compound & symmetry & system & functional & acceptor ionisation energy (E_A − E_V) [eV] & deepest defect level measured from the nearest band edge [eV] \\
\hline
Cd4PS2Cl & I-4 & Na_Cd & r²SCAN+rVV10, against HSE06's band edges & 1.13 & 0.81 \\
SrCa12Bi4Se2Br10 & I4/mmm & Na_Ca & r²SCAN, against HSE06's band edges & 0.11 & 0.11 \\